DFT-PBEsol run on Zr4Co4Ge7 [I4/mmm, #139] finished: highest vibration at Γ, without the longitudinal shift = 308 cm⁻¹